DFT results

Formula, Space group, System, Theory, Result
InGa2N3, "Cmc21, orthorhombic", "hydrogen at an interstitial site, at the allowed chemical potentials that minimize its formation energy", r²SCAN with HSE06 band edges, formation energy with Fermi level at valence band top (charge +1) -0.03 eV; formation energy with Fermi level at valence band top (charge 0) 2.11 eV
HfPd4Au3, "P4/mmm, tetragonal", -, r²SCAN, interband ε2 (0.5 eV) 23; interband ε2 (0.75 eV) 15; interband ε2 (1 eV) 22; interband ε2 (1.25 eV) 31; interband ε2 (1.5 eV) 33; interband ε2 (2 eV) 38
CuHg2AlTe4, "Pmn21, orthorhombic", -, r²SCAN+rVV10, shear modulus 18.3 GPa; Young's modulus 48.8 GPa; Poisson ratio 0.34; density 6.80 g/cm³; hydrostatic bulk modulus 49.3 GPa; universal anisotropy index 0.33
RbCrVI6, "P312, trigonal", -, r²SCAN+U+rVV10, mean electron mass 6.90 electron masses
2H-WSe2, P63/mmc, Mo on W's site next to a vacancy of Se, HSE06, binding energy (positive if they attract) (Fermi level at the valence band's top) -0.03 eV; binding energy (positive if they attract) (Fermi level at mid-gap) -0.03 eV; binding energy (positive if they attract) (Fermi level at the conduction band's bottom) 0.20 eV; binding energy (positive if they attract) (between neutral defects) -0.03 eV
ZrRuCuZn, "Pmmm, orthorhombic", -, rev-vdW-DF2, energy of formation -0.23 eV per atom
Ni3In2Te2, C2/m, on the lattice of Ni3Bi2Te2, PBEsol+DMFT, largest lasting moment of a d shell in the paramagnet 0.090 μB; largest instantaneous moment of a d shell 0.978 μB; mass enhancement of the quasiparticles 1.285
RbCuMnSe2, "I-4m2, tetragonal", -, r²SCAN, field gradient Vzz (Rb) -1.81 ×10²¹ V/m²; field gradient's asymmetry (Rb) 0.01; quadrupole coupling size (Rb) 5.84 MHz; highest NQR line (Rb) 2.92 MHz; field gradient Vzz (Cu) -0.30 ×10²¹ V/m²; field gradient's asymmetry (Cu) 0.01
BaCaMnSe3, "Cmcm, orthorhombic", -, r²SCAN+rVV10, mean Bader basin volume (Ba) 27.6 Å³; mean Bader basin volume (Ca) 13.5 Å³; mean Bader basin volume (Mn) 14.3 Å³; mean Bader basin volume (Se) 36.5 Å³
RbBa3BiO6, "R-3c, rhombohedral", -, r²SCAN, hole mass (in the ab plane) 5.8 m_e; hole mass (along c) 7.0 m_e
Cu2Ga2Al, Pmmn, -, r²SCAN, "electrons per atom (filled shells, Al 3p) 2.3; band centre from the Fermi level (filled shells, Al 3p) -4.66 eV"
domeykite (tricopper arsenide), -, -, r²SCAN, states at the Fermi level 0.20 per eV per atom